[PET-OMat-S (machine-learned potential)] 1T-NiTe2 [P-3m1, No. 164]: conventional cell volume = 68.37 Å³, number of formula units Z = 1, volume per atom = 22.79 Å³
[PBEsol] Heusler Rh2CuSn: cell volume = 233.3 Å³, number of atoms in the cell = 16
[r2SCAN] KAgSn3 [I4mm, No. 107]: volume of the conventional unit cell (Z = 2) = 287.5 Å³
[BLYP] BeCdO2 [Pmn2_1, No. 31]: cell volume = 88.29 Å³, number of atoms in the cell = 8, volume per atom = 11.04 Å³
[r2SCAN] SrLaCo2O5 [P4/mmm, No. 123]: unit cell volume = 113.8 Å³, number of formula units Z = 1
[r2SCAN] K4P2O7 [P6_3/mmc, No. 194]: conventional cell volume (26 atoms) = 450.1 Å³
[r2SCAN+rVV10] SiS2 [Fdd2, No. 43]: unit-cell volume = 1698 Å³, number of formula units Z = 24, volume per atom = 23.59 Å³
[PBE+U] Li2CrMnO4 [C2/c, No. 15]: unit cell volume (Z = 4) = 298.9 Å³